{"compound": "Cs3Ag2InF9", "space_group": "P-3m1", "method": "r²SCAN", "5p orbital population per Cs atom (occupied states)": 5.9, "mean energy of the filled cesium 5p states measured from the Fermi level [eV]": -6.90, "4d orbital population per Ag atom (occupied states)": 9.6, "mean energy of the filled silver 4d states measured from the Fermi level [eV]": -2.21, "5s orbital population per In atom (occupied states)": 0.4, "mean energy of the filled indium 5s states measured from the Fermi level [eV]": -6.79}
{"compound": "Sc3ZrAs2", "space_group": "P-4m2", "system": "at the lattice parameters of Sc3ZrSb2", "method": "PBEsol", "electrical resistivity at 300 K [micro-ohm cm]": 70.0}